Computed values

BEEF-vdW run on scheelite-type lutetium vanadate finished: volume of the unit cell = 284.3 Å³, number of atoms in the cell = 24
r2SCAN run on MgLa2Y (space group P4mm) finished: volume of the conventional unit cell = 131.3 Å³, number of formula units Z = 1, volume per atom = 32.81 Å³
PBE+U run on BaCaMnF6 (space group Aea2) finished: cell volume (Z = 4) = 568.4 Å³
PBEsol run on Ti2Cu2GeSiSb2 (space group P-4m2) finished: unit cell volume (8 atoms) = 130.9 Å³
HSE06 run on Ca₂TiO₄ (space group #227) finished: unit cell volume (56 atoms) = 750.4 Å³
PBEsol run on ZrCoGe₂ (space group #129) finished: cell volume V = 125.1 Å³, number of atoms in the cell = 8, volume per atom = 15.63 Å³
HSE06+D3(BJ) run on elemental selenium (space group #166) finished: unit cell volume (hexagonal axes) = 144.5 Å³, number of atoms in the cell = 6
r2SCANh run on MgZn15Nb8N24 (space group P1) finished: volume of the conventional unit cell = 602.9 Å³, number of atoms in the cell = 48